{"formula": "TiNb2C2", "sg": "Immm", "xc": "BEEF-vdW", "unit cell volume (Z = 2) [Å³]": 129.2, "volume per atom [Å³]": 12.92}
{"formula": "BeHg3Se4", "sg": "I-42m, #121", "xc": "r2SCAN+rVV10", "unit cell volume (16 atoms) [Å³]": 405.3}
{"formula": "AlRhCu", "sg": "Pmmm, #47", "xc": "GGA-PBEsol", "unit cell volume [Å³]": 47.14, "number of atoms in the cell": 3}
{"formula": "Nb2La2CaO9", "sg": "I4/mmm, #139", "xc": "MACE-MPA-0 (machine-learned potential)", "unit cell volume (Z = 2) [Å³]": 402.1, "volume per atom [Å³]": 14.36}
{"formula": "Y2NiSnSe6", "sg": "C2/m", "xc": "r2SCAN+rVV10", "unit cell volume [Å³]": 450.2, "number of atoms in the cell": 20, "volume per atom [Å³]": 22.51}
{"formula": "CoRh7", "sg": "Fm-3m, #225", "xc": "optB86b-vdW", "remark": "not the ground state", "unit cell volume [Å³]": 430.9, "number of atoms in the cell": 32}
{"formula": "HgAg4As2", "sg": "R-3m", "xc": "PET-OMat-S (machine-learned potential)", "unit cell volume (hexagonal axes, 21 atoms) [Å³]": 413.8, "volume per atom [Å³]": 19.71}
{"formula": "InTi3", "sg": "Fmmm, #69", "xc": "r2SCAN+D3(BJ)-ATM", "unit cell volume [Å³]": 284.3, "number of atoms in the cell": 16}
{"formula": "PtPdTe2", "sg": "Pmmm, #47", "xc": "PET-OMat-S (machine-learned potential)", "unit cell volume [Å³]": 109.7, "number of formula units Z": 1}
{"formula": "L21 GaFeCo2", "xc": "rev-vdW-DF2", "unit cell volume (16 atoms) [Å³]": 183.5, "volume per atom [Å³]": 11.47}
{"formula": "AlHg2Li2P3", "sg": "Imm2, #44", "xc": "r2SCAN meta-GGA", "unit cell volume (Z = 2) [Å³]": 308.5}
{"formula": "ZnCd3S4", "sg": "P3m1, #156", "xc": "PW91", "unit cell volume [Å³]": 195.0, "number of formula units Z": 1}